First-principles data

PBEsol+DMFT run on W2IrRu (space group I4/mmm) finished: Sommerfeld parameter γ = 7.540 mJ/(mol K²)
r2SCAN meta-GGA run on CaPdPt2B (space group P4/mmm) finished: E above hull = 88 meV/atom, E_coh = 5.43 eV/atom, DOS at EF = 0.45 per eV per atom, γ_bare = 5.30 mJ/(mol K²), mass per unit volume = 11.59 g/cm^3, spin-orbit-corrected formation energy per atom = -0.654 eV/atom